Computed values

- Mg2TiTa2N6 (C2/m): HSE06+SOC intrinsic conductivity per unit relaxation time (σ/τ) at T = 900 K 0.00028 ×10¹⁸ per Ω m s
- In2Se5 (Cc): r2SCAN+SOC ratio of electrical conductivity to relaxation time along the highest-conductivity axis at 900 K without doping 0.0014 ×10¹⁸ per Ω m s, undoped electrical conductivity over relaxation time along the second principal axis at 900 K 0.00084 ×10¹⁸ per Ω m s, undoped electrical conductivity normalised by relaxation time τ (third principal axis, 900 K) 0.00072 ×10¹⁸ per Ω m s
- Pd(SO4)2 (C2/m): r2SCAN+SOC (remark: The undoped crystal's own electrons and holes change the coefficient by 10 μV/K or more up to 10¹⁸ per cm³ at 900 K, and the second set's often at heavier doping and lower temperature too. Those values hang on the gap, and on giving electrons and holes the same relaxation time. r2SCAN usually makes a gap too narrow. HSE06 gives these bands a gap of 2.83 eV; The holes are so heavy that they may hop rather than move in bands, which the calculation assumes) ratio of electrical conductivity to relaxation time along the highest-conductivity axis at 900 K without doping 0.0013 ×10¹⁸ per Ω m s, undoped electrical conductivity over relaxation time along the second principal axis at 900 K 0.00020 ×10¹⁸ per Ω m s, undoped electrical conductivity normalised by relaxation time τ (third principal axis, 900 K) 8.2e-05 ×10¹⁸ per Ω m s
- Cu2ZrTe2Se (C2/m): r2SCAN+SOC (remark: The undoped crystal's own electrons and holes change the coefficient by 10 μV/K or more up to 10¹⁸ per cm³ at 300 K, up to 10¹⁹ at 600 K and up to 10²⁰ at 900 K, and the second set's often at heavier doping and lower temperature too. Those values hang on the gap, and on giving electrons and holes the same relaxation time. r2SCAN usually makes a gap too narrow. HSE06 gives these bands a gap of 0.60 eV) undoped electrical conductivity normalised by relaxation time τ (third principal axis, 300 K) 0.0078 ×10¹⁸ per Ω m s, undoped electrical conductivity normalised by relaxation time τ (third principal axis, 600 K) 0.20 ×10¹⁸ per Ω m s, undoped electrical conductivity normalised by relaxation time τ (third principal axis, 900 K) 0.73 ×10¹⁸ per Ω m s
- cubic vacancy-ordered double perovskite Rb2TeI6: r2SCAN+SOC (remark: The undoped crystal's own electrons and holes change the coefficient by 10 μV/K or more up to 10¹⁸ per cm³ at 900 K, and the second set's often at heavier doping and lower temperature too. Those values hang on the gap, and on giving electrons and holes the same relaxation time. r2SCAN usually makes a gap too narrow. HSE06 gives these bands a gap of 1.51 eV) intrinsic conductivity per unit relaxation time (σ/τ) at T = 600 K 0.00016 ×10¹⁸ per Ω m s, intrinsic conductivity per unit relaxation time (σ/τ) at T = 900 K 0.013 ×10¹⁸ per Ω m s
- SnTaO3 (C2): HSE06+SOC intrinsic conductivity per unit relaxation time (σ/τ) at T = 300 K 0.69 ×10¹⁸ per Ω m s, intrinsic conductivity per unit relaxation time (σ/τ) at T = 600 K 2.9 ×10¹⁸ per Ω m s, intrinsic conductivity per unit relaxation time (σ/τ) at T = 900 K 5.8 ×10¹⁸ per Ω m s
- BiCuZrS4 (Imma): r2SCAN+SOC (remark: The undoped crystal's own electrons and holes change the coefficient by 10 μV/K or more up to 10¹⁹ per cm³ at 600 K and up to 10²⁰ at 900 K, and the second set's often at heavier doping and lower temperature too. Those values, of which some even have their sign reversed, hang on the gap, and on giving electrons and holes the same relaxation time. r2SCAN usually makes a gap too narrow. HSE06 gives these bands a gap of 0.87 eV) intrinsic electrical conductivity in the c direction divided by the relaxation time at 300 K 0.00063 ×10¹⁸ per Ω m s, intrinsic electrical conductivity in the c direction divided by the relaxation time at 600 K 0.075 ×10¹⁸ per Ω m s, intrinsic electrical conductivity in the c direction divided by the relaxation time at 900 K 0.43 ×10¹⁸ per Ω m s
- Sr6Cu(CN2)2N3 (P2_1/c): r2SCAN+SOC (remark: The undoped crystal's own electrons and holes change the coefficient by 10 μV/K or more up to 10¹⁸ per cm³ at 900 K, and the second set's often at heavier doping and lower temperature too. Those values hang on the gap, and on giving electrons and holes the same relaxation time. r2SCAN usually makes a gap too narrow. HSE06 gives these bands a gap of 2.31 eV; The holes are so heavy that they may hop rather than move in bands, which the calculation assumes) ratio of electrical conductivity to relaxation time along the highest-conductivity axis at 900 K without doping 0.0026 ×10¹⁸ per Ω m s, undoped electrical conductivity over relaxation time along the second principal axis at 900 K 0.0014 ×10¹⁸ per Ω m s, undoped electrical conductivity normalised by relaxation time τ (third principal axis, 900 K) 0.00029 ×10¹⁸ per Ω m s
- Ba2SrTe3 (P-3m1): r2SCAN+SOC σa/τ (undoped, 900 K) 0.00022 ×10¹⁸ per Ω m s, intrinsic electrical conductivity in the c direction divided by the relaxation time at 900 K 0.00021 ×10¹⁸ per Ω m s
- Cu2Ga2Te3Se (C2): HSE06+SOC intrinsic conductivity per unit relaxation time (σ/τ) at T = 600 K 2.9e-05 ×10¹⁸ per Ω m s, intrinsic conductivity per unit relaxation time (σ/τ) at T = 900 K 0.0028 ×10¹⁸ per Ω m s
- Cu2ZnSiTe3S (Cm): r2SCAN+SOC (remark: The undoped crystal's own electrons and holes change the coefficient by 10 μV/K or more up to 10¹⁸ per cm³ at 600 K and up to 10¹⁹ at 900 K, and the second set's often at heavier doping and lower temperature too. Those values, of which some even have their sign reversed, hang on the gap, and on giving electrons and holes the same relaxation time. r2SCAN usually makes a gap too narrow. HSE06 gives these bands a gap of 1.02 eV) intrinsic conductivity per unit relaxation time (σ/τ) at T = 300 K 7.5e-05 ×10¹⁸ per Ω m s, intrinsic conductivity per unit relaxation time (σ/τ) at T = 600 K 0.026 ×10¹⁸ per Ω m s, intrinsic conductivity per unit relaxation time (σ/τ) at T = 900 K 0.26 ×10¹⁸ per Ω m s
- Pd3P2S8 (P-3m1): r2SCAN+SOC intrinsic conductivity per unit relaxation time (σ/τ) at T = 900 K 0.00036 ×10¹⁸ per Ω m s
- KAuCl4 (P21/c): r2SCAN+SOC (remark: The undoped crystal's own electrons and holes change the coefficient by 10 μV/K or more up to 10¹⁸ per cm³ at 900 K, and the second set's often at heavier doping and lower temperature too. Those values hang on the gap, and on giving electrons and holes the same relaxation time. r2SCAN usually makes a gap too narrow. HSE06 gives these bands a gap of 2.59 eV; The holes are so heavy that they may hop rather than move in bands, which the calculation assumes) ratio of electrical conductivity to relaxation time along the highest-conductivity axis at 900 K without doping 0.00057 ×10¹⁸ per Ω m s, undoped electrical conductivity over relaxation time along the second principal axis at 900 K 0.00046 ×10¹⁸ per Ω m s, undoped electrical conductivity normalised by relaxation time τ (third principal axis, 900 K) 0.00029 ×10¹⁸ per Ω m s
- SiAsS (P-1): r2SCAN+SOC ratio of electrical conductivity to relaxation time along the highest-conductivity axis at 900 K without doping 0.0012 ×10¹⁸ per Ω m s, undoped electrical conductivity over relaxation time along the second principal axis at 900 K 0.00073 ×10¹⁸ per Ω m s, undoped electrical conductivity normalised by relaxation time τ (third principal axis, 900 K) 0.00061 ×10¹⁸ per Ω m s
- CuInSeS (Cc): r2SCAN+SOC (remark: The undoped crystal's own electrons and holes change the coefficient by 10 μV/K or more up to 10¹⁸ per cm³ at 300 K, up to 10¹⁹ at 600 K and up to 10²⁰ at 900 K, and the second set's often at heavier doping and lower temperature too. Those values, of which some even have their sign reversed, hang on the gap, and on giving electrons and holes the same relaxation time. r2SCAN usually makes a gap too narrow. HSE06 gives these bands a gap of 1.00 eV) ratio of electrical conductivity to relaxation time along the highest-conductivity axis at 300 K without doping 0.017 ×10¹⁸ per Ω m s, ratio of electrical conductivity to relaxation time along the highest-conductivity axis at 600 K without doping 0.44 ×10¹⁸ per Ω m s, ratio of electrical conductivity to relaxation time along the highest-conductivity axis at 900 K without doping 1.5 ×10¹⁸ per Ω m s, undoped electrical conductivity over relaxation time along the second principal axis at 300 K 0.016 ×10¹⁸ per Ω m s, undoped electrical conductivity over relaxation time along the second principal axis at 600 K 0.42 ×10¹⁸ per Ω m s, undoped electrical conductivity over relaxation time along the second principal axis at 900 K 1.5 ×10¹⁸ per Ω m s
- SrAs (P-62m): r2SCAN+SOC (remark: The undoped crystal's own electrons and holes change the coefficient by 10 μV/K or more up to 10¹⁸ per cm³ at 300 K, up to 10¹⁹ at 600 K and up to 10²⁰ at 900 K, and the second set's often at heavier doping and lower temperature too. Those values, of which some even have their sign reversed, hang on the gap, and on giving electrons and holes the same relaxation time. r2SCAN usually makes a gap too narrow. HSE06 gives these bands a gap of 0.55 eV) intrinsic conductivity per unit relaxation time (σ/τ) at T = 300 K 0.011 ×10¹⁸ per Ω m s, intrinsic conductivity per unit relaxation time (σ/τ) at T = 600 K 0.39 ×10¹⁸ per Ω m s, intrinsic conductivity per unit relaxation time (σ/τ) at T = 900 K 1.7 ×10¹⁸ per Ω m s